Cs3In2O6Tl [C2/m] | LDA | cell volume V (24 atoms): 404.9 Å³